Computed values

| compound | symmetry | case | measured | functional | result |
|---|---|---|---|---|---|
| Cu3TaS2Te2 | Cmm2 | -1.5% uniaxial strain along [010] | - | PBEsol | min. optical phonon freq. at Γ (imag. as negative) 68.03 1/cm; average ε∞ 8.455; static refractive index n(0) averaged over directions 2.908 |
| H₃CdSI₃ | P1 | - | - | PET-OMAD-S+D3(BJ) (machine-learned potential) | min. optical phonon freq. at Γ (imag. as negative) 31.40 1/cm |
| PtNb | Pmma | - | - | PET-OMat-S (machine-learned potential) | min. optical phonon freq. at Γ (imag. as negative) 93.10 1/cm |
| ordered In₀.₂Ga₀.₆Al₀.₂N | R3m | - | - | PBEsol | min. optical phonon freq. at Γ (imag. as negative) 69.60 1/cm |
| ordered NaGaS₁.₅Se₀.₅ | C2 | - | - | HISS | min. optical phonon freq. at Γ (imag. as negative) 79.11 1/cm |
| GeSn₂S₆ | R3̄ | - | - | HSE06+D3(BJ) | min. optical phonon freq. at Γ (imag. as negative) 73.29 1/cm |
| ordered Hg₀.₆Zn₀.₄Se₀.₄Te₀.₆ | Cm | - | - | PET-OMAD-S (machine-learned potential) | min. optical phonon freq. at Γ (imag. as negative) 19.68 1/cm |
| B5PAsSb3 | R3m | -1.5% biaxial strain in the (10-10) plane | - | r2SCAN | min. optical phonon freq. at Γ (imag. as negative) 72.81 1/cm |
| ordered CdS₀.₅Te₀.₅ | Pmn2₁ | 2 GPa | - | r2SCAN | min. optical phonon freq. at Γ (imag. as negative) 29.18 1/cm |
| LiCsGeF₆ | P312 | (0001) biaxial strain, ε = -3% | - | r2SCAN | min. optical phonon freq. at Γ (imag. as negative) 51.43 1/cm |
| Al₄AgNi₂Rh | P4/mmm | - | - | HSE06 | min. optical phonon freq. at Γ (imag. as negative) 98.01 1/cm |
| In2Se | C2/m | - | - | PBEsol | min. optical phonon freq. at Γ (imag. as negative) 18.75 1/cm |
| KIBr₂ | R3̄m | - | - | AM05 | min. optical phonon freq. at Γ (imag. as negative) 18.54 1/cm |
| Pt₃Ir₆ZrHf₂ | C2/m | (001) biaxial strain, ε∥ = +1.5%, ε⊥ = 0 | - | PET-OMat-S (machine-learned potential) | min. optical phonon freq. at Γ (imag. as negative) 79.44 1/cm |
| ordered HgS₀.₂₅Se₀.₅Te₀.₂₅ | P2/m | - | - | PBEsol | min. optical phonon freq. at Γ (imag. as negative) -69.58 1/cm |
| ordered CdS₀.₇₅Se₀.₂₅ | Amm2 | - | - | PBEsol | min. optical phonon freq. at Γ (imag. as negative) 36.05 1/cm; κl,avg (300 K) 8.710 W/m-K; isotopically pure lattice thermal conductivity κ_pure at 300 K, averaged over x, y and z 8.960 W/m-K |
| zinc-blende GaAs | F-43m | +2.25% shear strain between [110] and [001] | - | Tersoff (force field) | min. optical phonon freq. at Γ (imag. as negative) 348.4 1/cm |
| BaInN | P4/nmm | - | - | r2SCAN | min. optical phonon freq. at Γ (imag. as negative) 57.53 1/cm |
| Al₂Se₅ | I4/m | under uniaxial strain of +2% in the [100] direction, other dimensions fixed | - | PBEsol | min. optical phonon freq. at Γ (imag. as negative) 97.67 1/cm; average ε∞ 9.892; static refractive index n(0) averaged over directions 3.145 |
| ZnAg₂GeSe₄ | I4̄2m | - | - | PBEsol | min. optical phonon freq. at Γ (imag. as negative) 35.29 1/cm |
| AlPdTi | P6₃/mmc | - | - | PET-OMAD-S (machine-learned potential) | min. optical phonon freq. at Γ (imag. as negative) 58.33 1/cm |
| CuLa₃ | P4/mmm | - | - | PBEsol | min. optical phonon freq. at Γ (imag. as negative) 49.16 1/cm |
| chalcopyrite In₀.₅Ga₀.₅As | - | - | In0.5Ga0.5As (alloy, F-43m): thermal conductivity 0.05 W/(cm K) (polycrystal, lattice part, minimum of the alloy series) | PBEsol | min. optical phonon freq. at Γ (imag. as negative) 57.08 1/cm; κl,avg (300 K) 14.48 W/m-K; κph(300 K) perpendicular to the c axis 14.87 W/m-K; c-axis component of the lattice thermal conductivity tensor at 300 K 13.71 W/m-K; isotopically pure lattice thermal conductivity κ_pure at 300 K, averaged over x, y and z 14.53 W/m-K |
| VMoS₂Se₂ | P3m1 | 3 GPa | - | r²SCAN+D3(BJ) | min. optical phonon freq. at Γ (imag. as negative) 37.75 1/cm |
| ordered Mg₀.₅Hg₀.₅Se | P3m1 | - | - | SevenNet-l3i5 (machine-learned potential) | min. optical phonon freq. at Γ (imag. as negative) 21.67 1/cm |
| ordered Cd₀.₂Hg₀.₄Zn₀.₄Se | R3m | - | - | SevenNet-0 (machine-learned potential) | min. optical phonon freq. at Γ (imag. as negative) 19.80 1/cm |
| BaSi₂ | P4₃32 | - | - | SevenNet-l3i5 (machine-learned potential) | min. optical phonon freq. at Γ (imag. as negative) 51.61 1/cm |
| CdSiP₂ | I4̄2d | uniaxial strain ε = +1.2% along [110] | - | PBEsol | min. optical phonon freq. at Γ (imag. as negative) 64.10 1/cm |
| GaPt₂CaSr | Imm2 | (010) biaxial strain, ε∥ = -1.5%, ε⊥ = 0 | - | r2SCAN | min. optical phonon freq. at Γ (imag. as negative) 87.59 1/cm |
| TaW3Mo4 | Pmmm | -0.75% biaxial strain in the (100) plane | - | EAM (force field) | min. optical phonon freq. at Γ (imag. as negative) 96.24 1/cm |
| Pd2In3 | P-3m1 | -1.6% biaxial strain in the (0001) plane | - | r2SCAN | min. optical phonon freq. at Γ (imag. as negative) 94.92 1/cm |
| AlAu₂Y | Fm3̄m | same cell size and shape as YAu₂In | - | PET-OMat-S (machine-learned potential) | min. optical phonon freq. at Γ (imag. as negative) 48.48 1/cm |